Simulation summary

| Crystal | Symmetry | System | Functional | Seebeck coefficient (1e+18 cm⁻³ doping, 600 K) [μV/K] | Seebeck coefficient (1e+19 cm⁻³ doping, 600 K) [μV/K] | Seebeck coefficient (1e+20 cm⁻³ doping, 600 K) [μV/K] | Seebeck coefficient (1e+21 cm⁻³ doping, 600 K) [μV/K] |
|---|---|---|---|---|---|---|---|
| tetragonal Sn4GeTe5 | I4, No. 79 | positive charge carriers (holes) | HSE06+SOC | 296 | 319 | 170 | 60 |
| perovskite mercury titanate | R-3c, No. 167 | electron carriers | r²SCAN+SOC | -502 | -306 | -135 | -96 |
| monoclinic GaAlS3 | Cc, No. 9 | electron carriers | HSE06+SOC | -513 | -325 | -194 | -118 |
| orthorhombic MgAuO2 | Cmmm, No. 65 | electron carriers | HSE06+SOC | 167 | -114 | -374 | -189 |